First-principles data

PET-OMAD-S (machine-learned potential) gives double perovskite ScBa2SbO6 a unit-cell volume of 551.5 Å³, a number of atoms in the cell of 40 and a volume per atom of 13.79 Å³. PBE predicts that SnMgEr [I4/mmm] has a unit-cell volume of 302.6 Å³ and a number of formula units Z of 4. r2SCAN predicts that IrInSb [F-43m] has a unit-cell volume of 258.5 Å³ and a number of formula units Z of 4. HSE06 gives InPdIrSc [I-4m2] a unit-cell volume of 134.9 Å³ and a number of atoms in the cell of 8. r2SCAN predicts that Ag2CO3 (disilver carbonate) [C2/c] has a unit-cell volume of 309.4 Å³, a number of atoms in the cell of 24 and a volume per atom of 12.89 Å³. r2SCAN+rVV10 predicts that Hf(CN2)2 (hafnium carbodiimide) [Pnnm] has a unit-cell volume (14 atoms) of 205.5 Å³. r2SCAN gives NaGeH3 (sodium germyl) [R3m] a unit-cell volume (hexagonal axes, Z = 3) of 273.6 Å³. PBE+U gives Ag19Eu5B6 [P6/mmm] a unit-cell volume of 562.2 Å³ and a number of atoms in the cell of 30. PBEsol predicts that CaCd [Pnma] has a unit-cell volume of 229.0 Å³, a number of formula units Z of 4 and a volume per atom of 28.62 Å³. PET-OMat-S+D3(BJ) (machine-learned potential) predicts that ZnHg3S2Te2 [Pmm2] has a unit-cell volume (8 atoms) of 228.3 Å³. r2SCAN gives AuPtRhTi [I-4m2] a unit-cell volume (Z = 2) of 122.1 Å³. PET-OMat-S (machine-learned potential) gives In5PAs4 [Cm] a unit-cell volume of 579.8 Å³ and a number of formula units Z of 2.